Computed values

With r2SCAN+D3(BJ), we obtain for BiSe2S3F (space group P1, No. 1) a lowest ω_opt(Γ) (< 0 if imaginary) of 30.15 cm^-1.

Calculations on Zn2VIO7 (space group Pc, No. 7) with DFT (r2SCAN) yield an E_above_hull of 0.0 meV atom⁻¹, a crystal binding energy relative to isolated atoms of 4.15 eV atom⁻¹, a ρ of 4.90 g cm⁻³ and a formation energy with SOC of -1.528 eV atom⁻¹.

With DFT (r2SCAN), we obtain for LiBaPrO3 (space group P21/m) a ΔE_f of -2.88 eV atom⁻¹.

Calculations on LaSiAs2P (space group P2_1, No. 4) (temperature: 300) with DFT (r2SCAN) yield a r2SCAN-BTE phonon thermal conductivity at 300 K, maximised over all directions of 6.81 W/m-K, a mean κ_lat at 300 K with no phonon–isotope scattering (r2SCAN phonon BTE) of 4.62 W/m-K, a proportion of heat-carrying phonon scattering due to four-phonon interactions in an r2SCAN BTE calculation at 300 K of 5.8 %, a r2SCAN BTE mean free path Λ_50 at 50% thermal conductivity accumulation at 300 K of 33.4 nm, a lattice contribution to the thermal conductivity along a at 300 K (Boltzmann transport, r2SCAN functional) of 4.26 W/m-K and a r2SCAN lattice thermal conductivity κ_L in the b direction at 300 K from the phonon Boltzmann equation of 6.81 W/m-K.

Calculations on half-Heusler HoAuSn with DFT (r2SCAN) (remark: without LO-TO splitting) yield a top zone-centre optical mode of 138 cm^-1.

With r2SCAN+U, we obtain for Fr2CeCl6 (space group P-3m1, No. 164) an E_above_hull of 0.0 meV atom⁻¹ and a ρ of 4.27 g cm⁻³.

Calculations on Sc4Pt3Zn (space group R-3m, No. 166) with DFT (r2SCAN) yield a reflectance at 450 nm of 24 %, a reflectance at 550 nm of 42 %, a reflectance at 633 nm of 58 % and a reflectance at 650 nm of 60 %.

With r2SCAN+rVV10, we obtain for AgCu2TeSe4 (space group I-42m, No. 121) a volume per atom of 24.3 A^3/atom.

With r2SCAN+rVV10, we obtain for Li2TcI6 (space group R-3, No. 148) an average Li Bader charge of 0.90 e, an average Tc Bader charge of 1.03 e and an average I Bader charge of -0.47 e.

Calculations on a S_F center in zinc fluorotitanate (space group R-3, No. 148) with r2SCAN with HSE06 band edges (remark: further charges may be stable) yield a trap level E_t − E_v (3+/+) of 2.97 eV, a trap depth E_c − E_t (3+/+) of 3.57 eV, a trap level E_t − E_v (+/0) of 3.46 eV, a trap depth E_c − E_t (+/0) of 3.08 eV, a trap level E_t − E_v (0/-) of 4.67 eV and a trap depth E_c − E_t (0/-) of 1.88 eV.

Calculations on C8H7N3OS (space group P21/c) with r2SCAN+rVV10 shifted to the HSE06 gap yield an index of refraction along b at a wavelength of 589 nm of 1.90, a refractive index (589 nm, nearly ⊥ ab plane) of 2.05 and a refractive index at 589 nm in a direction 10° from the a axis of 2.21.

With r2SCAN+U+rVV10, we obtain for HgVBr2 (space group P2/c, No. 13) a magnetization M of 0.00 μB/atom.

With hybrid DFT (HSE06), we obtain for Ge2Si (space group P-3m1, No. 164) ((0001) plane strained biaxially by -1.5%) a theoretical E_g of 0.87 eV.

With DFT (r2SCAN), we obtain for MgPtIn4 (space group I4/mcm, No. 140) an interband contribution to ε_2 at 3 eV of 15 and an interband contribution to ε_2 at 5 eV of 4.2.

With DFT (r2SCAN), we obtain for Ca4RhCu3 (space group Pmm2, No. 25) a DOS at E_F of 0.52 per eV per atom.

Calculations on Sc2TiPt3 (space group Immm, No. 71) with DFT (r2SCAN) yield a ρ of 11.40 g cm⁻³, a crystal binding energy relative to isolated atoms of 6.19 eV atom⁻¹ and a DOS(E_F) of 0.46 per eV per atom.